Simulation summary

formula, symmetry, functional, result
CdZnS₂, "Cm, No. 8", DFT (PBEsol), conventional cell volume 348.4 Å³; number of formula units Z 4
Zn3GeS4, Pmm2, SevenNet-l3i5 (machine-learned potential), unit cell volume (8 atoms) 176.9 Å³; volume per atom 22.11 Å³